According to r²SCAN, orthorhombic Ir2 Pt1 Ti3 (Cmmm) has a convex hull distance ΔE_hull of 38 meV atom⁻¹, a cohesive energy per atom of 6.60 eV atom⁻¹, a DOS at the Fermi level of 0.79 per eV per atom, a γ_band of 11.22 mJ/(mol K²), a mass density of 13.32 g cm⁻³ and a heat of formation with spin-orbit effects included of -0.927 eV atom⁻¹.